Simulation summary

| crystal | symmetry | system | functional | remark | result | experiment |
|---|---|---|---|---|---|---|
| Ta₄W₅Mo₄ | C2/m | - | r²SCAN | - | σ_abs/V for a small spherical nanoparticle in water at λ = 400–700 nm 11 μm²/μm³; σ_abs/V for a small spherical nanoparticle in water at λ = 700–1350 nm 4.1 μm²/μm³ | - |
| La3Zn4In7 | C2/m | - | r²SCAN | - | bulk resistivity times mean free path along the axis where the product is largest 26.6 ×10⁻¹⁶ Ω m² | - |
| C₄H₆N₂Se₂Ge | Pmmn | - | HSE06+D3 | - | computed minimum direct band gap 4.282 eV | - |
| ordered Cs₁.₅K₀.₅MnBr₄ | P-3m1 | - | r²SCAN+U+rVV10 | - | EFG tensor eigenvalue V_zz for K -1.20 ×10²¹ V/m²; (V_xx − V_yy)/V_zz at the K site 0.00; size of the K NMR quadrupolar coupling C_Q 1.75 MHz; maximum potassium nuclear quadrupole resonance (NQR) frequency 0.877 MHz; EFG tensor eigenvalue V_zz for Mn -3.25 ×10²¹ V/m²; (V_xx − V_yy)/V_zz at the Mn site 0.00 | - |
| FeRhNi4 | Amm2 | - | r²SCAN | - | computed band gap 0.00 eV | - |
| non-crystalline silver-germanium-tellurium (7 at.% Ag, 23 at.% Ge and 70 at.% Te) | - | - | r²SCAN with HSE06's shift | a learned potential made the glass; this method failed a lab check: Tauc gap, between like materials | computed Tauc gap energy E_T 0.437 eV | - |
| ordered CuGe₀.₅Si₀.₅As₂ | I-4 | - | r²SCAN | - | shear modulus of elasticity 19.4 GPa; Young's modulus 53.9 GPa; Poisson ratio (ν) 0.39; D_calc 5.26 g cm⁻³; inverse volume compressibility 79.0 GPa; universal anisotropy index A^U 2.3 | - |
| Gd₂Ti₂O₇ | Cmc2₁ | - | r²SCAN and HSE06 | signs depend on the cell's orientation | piezo coefficient d15 -10.7 pC/N; piezo coefficient d24 57.2 pC/N; piezo coefficient d31 15.5 pC/N; piezo coefficient d32 2.6 pC/N; piezo coefficient d33 -31.9 pC/N | - |
| KCaCu₂Sb₂(0001) surface | P-3m1 | - | r²SCAN+rVV10 | - | work function φ 1.57 eV | - |
| Ti₇P₂S₂ | Imm2 | - | r²SCAN | - | DOS at E_F 0.54 per eV per atom | - |
| Cs₂KLa₃Te₆ | C2/m | - | r²SCAN+D3(BJ) | - | wavenumber of the lowest-lying optical phonon at the Brillouin zone centre (negative if imaginary) 48.00 cm⁻¹; average ε_∞ 5.528; isotropically averaged refractive index n(λ → ∞) 2.351 | - |
| CaYBiSe₄ | P2/m | - | AFQMC on cohesion (against r²SCAN+rVV10) | - | AFQMC correction to E_coh -0.14 eV/atom | - |
| CrNiRhPt | Pmmm | - | r²SCAN | - | d_NN(Cr–Rh) 2.62 Å; d_NN(Ni–Pt) 2.62 Å | - |
| α-Zn₂V₂O₇ | - | - | r²SCAN | - | minimum first-shell distance around V 1.666 Å; maximum first-shell V–neighbour separation r_max 1.774 Å | - |
| VPd₂ | Cmcm | u: 4.2, double counting: fixed, bands: pbesol, kelvin: 600 | PBEsol+DMFT at 600 K with U = 4.2 eV and a fixed double counting | - | share of the density of states projected onto magnetic ions at the poorer gap edge in dynamical mean-field theory (0 if there is no gap or a wide band sets it) 0.00 % | - |
| Ba3VO5 | P4/ncc | - | r²SCAN+U | - | net spin moment 0.00 μ_B/atom | - |
| Sr2ScP2 | Ibam | - | r²SCAN+rVV10 | - | ħω_p 1.22 eV; RMS Fermi velocity 2.37 ×10⁵ m/s; ρλ 89.2 ×10⁻¹⁶ Ω m²; lowest plasma frequency ω_p 0.54 eV; ω_p,max 1.47 eV; ρ_0λ along the best axis 50.8 ×10⁻¹⁶ Ω m² | - |
| W3Si4 | I4/mmm | - | r²SCAN | - | unscreened plasma energy of the conduction electrons 2.75 eV; minimum unscreened ħω_p over polarizations 2.67 eV; position of the lowest plasmon resonance 23.28 eV; solar absorptance of an opaque sample 50 %; daylight transmittance of a 10 nm film 21 %; spectral extent of optical hyperbolicity 0.00 eV | - |
| AlAsO₄ | Cmmm | temperature: 300 | HSE | - | HSE06 κ_ph(300 K) along the crystallographic c axis from the Peierls–Boltzmann equation 70.18 W/(m K) | - |
| crystalline Hf₃WN₄ on an a-ZrO₂ substrate | - | - | r²SCAN | a learned potential made the glass; this method failed its lab check | Φ_m,eff 4.206 eV | - |
| Rb2Mg(H2P2O7)2·2H2O | P-1 | electrons | r²SCAN + spin-orbit coupling | - | S (300 K, doping 1e+18 cm⁻³) -408 μV K⁻¹; S (300 K, doping 1e+19 cm⁻³) -217 μV K⁻¹; S (300 K, doping 1e+20 cm⁻³) -70 μV K⁻¹ | - |
| PbAl₂ZrO₆(10-10) surface | P-3m1 | 9.0 Å slab | HSE | - | computed minimum direct band gap 3.669 eV | - |
| Ga₂O₃ | P-3m1 | - | r²SCAN+rVV10 | - | sliding barrier ΔE_slide 9.13 meV/Å²; interlayer sliding barrier (at the harder gap if there are two) 10.16 meV/Å² | - |
| reidite (ZrSiO4) | I41/a | - | HSE06+BSE | - | E_b^exc of the direct-exciton ground state 0.783 eV; optical gap (lowest bright exciton) 5.247 eV; RI at 589 nm (incl. excitons) 2.122 | ZrSiO4 (zircon, I41/amd): refractive index 1.92 (at 589 nm, 293 K) |
| ordered GaTe₀.₅Se₀.₅ | P3m1 | - | vdW-DF | - | enthalpy of formation -0.51 eV/atom | - |
| Mg3Sc2Au2Zn | P-4m2 | - | GGA-PBEsol | - | B_0 81 GPa | - |
| Nb₂PtAl₃ | P6₃/mmc | at the lattice parameters of Nb₂NiAl₃ | GGA-PBEsol | - | computed band gap 0.00 eV | - |
| La₂Cu₁₅Zn₂ | R-3m | - | r²SCAN | - | avg. Bader charge (La) 1.50 e; avg. Bader charge (Cu) -0.22 e; avg. Bader charge (Zn) 0.14 e | - |
| RbScGaF₇ | Imma | - | GGA-PBEsol | - | enthalpy of formation -3.21 eV/atom | - |
| KAlH₂ | Cmcm | - | r²SCAN | - | electron band mass 0.30 m_0 | - |
| MnGaB | Cmmm | - | GGA-PBEsol | - | Debye temperature from elastic constants 603.2 K | - |
| TaWSe₃S | Pm | biaxial ε_∥ = +1.5%, (001) plane | HSE06+D3(BJ) | - | ⟨σ_∥⟩ (tension positive) 3.621 GPa | - |